Computed values

With DFT (r2SCAN), we obtain for Ti3GaC2 MAX phase (remark: without LO-TO splitting) a highest zone-center phonon frequency of 671 cm-1. With DFT (r2SCAN), we obtain for nickeline (NiAs) [P63/mmc] (+1.5% biaxial strain in the (0001) plane) (remark: without LO-TO splitting) a highest zone-center phonon frequency of 295 cm-1. Calculations on HfZrS3Se [Pm] with HSE06+D3 (remark: without LO-TO splitting) yield a highest zone-center phonon frequency of 326 cm-1. Calculations on CaZrN2 [#166] with SevenNet-0 (machine-learned potential) (remark: without LO-TO splitting) yield a highest zone-center phonon frequency of 565 cm-1.